DFT results

C1 Ge7 (P-43m), Si$_{\mathrm{C}}$ defect, substitution level 1/4 by PBE => ΔE$_{sub}$ -2.60 eV
Ga4 Ti5 (P6$_3$/mcm), Pb$_{\mathrm{Ga}}$ defect (9-fold site), substitution level 1/16 by r²SCAN => ΔE$_{sub}$ 0.71 eV
NaLaZr2O6 (Imm2), N substituting for O (site 2 of 3), 1 in 18 by AM05 (remark: doubtful: it includes the strain energy of another functional's geometry) => ΔE$_{sub}$ 5.17 eV
Re1 S3 Se1 Sn1 (P3m1), W$_{\mathrm{Sn}}$ defect, substitution level 1/4 by PBE+D3(BJ) => ΔE$_{sub}$ -0.98 eV
GaAlAsSb (R3m), Ge substituting for Al, 1 in 7 by LDA (remark: doubtful: it includes the strain energy of another functional's geometry) => ΔE$_{sub}$ 1.47 eV
O1 Ti3 (P-31c), Cl$_{\mathrm{O}}$ defect (site 1 of 2), substitution level 1/12 by SevenNet-l3i5 (machine-learned potential) => ΔE$_{sub}$ 4.33 eV
ordered In$_{0.25}$Ga$_{0.75}$N (P3m1), Fe$_{\mathrm{Ga}}$ defect (site 3 of 3), substitution level 1/12 by PBEsol (remark: doubtful) => ΔE$_{sub}$ 2.19 eV
Co2PtPdSi2 (P-4m2), In substituting for Pd, 1 in 4 by PBE => ΔE$_{sub}$ 1.53 eV
C1 N1 Ti2 (R-3m), vanadium dopant on a titanium site, substitution level 1/14 by PBE => ΔE$_{sub}$ 1.22 eV
Al5 In1 P6 (P1), Sn$_{\mathrm{Al}}$ defect (site 1 of 5), substitution level 1/10 by PBE => ΔE$_{sub}$ 1.97 eV
In4 S1 Se2 Te1 (P3m1), Al$_{\mathrm{In}}$ defect (site 2 of 4), substitution level 1/16 by PET-MAD-S 1.6+D3(BJ) (machine-learned potential) => ΔE$_{sub}$ -0.19 eV
ordered Sn$_{0.125}$Si$_{0.375}$Ge$_{0.5}$ (C2), B$_{\mathrm{Si}}$ defect (site 3 of 3), substitution level 1/12 by PBE (remark: doubtful: it includes the strain energy of another functional's geometry) => ΔE$_{sub}$ 0.90 eV
In1 Ru1 (Pm-3m), Sc$_{\mathrm{In}}$ defect, substitution level 1/16 by PBEsol => ΔE$_{sub}$ -1.70 eV
As1 Ga3 P1 Sb1 (P3m1), Se$_{\mathrm{Sb}}$ defect, substitution level 1/4 by WC (remark: doubtful: it includes the strain energy of another functional's geometry) => ΔE$_{sub}$ -0.56 eV
β-silicon nitride (P6$_3$/m), S$_{\mathrm{N}}$ defect (site 2 of 2), substitution level 1/16 by SevenNet-l3i5+D3(BJ) (machine-learned potential) => ΔE$_{sub}$ 3.52 eV
BaSrTa2O6 (P4/mmm), Cl substituting for O (site 1 of 3), 1 in 24 by r²SCAN => ΔE$_{sub}$ 5.28 eV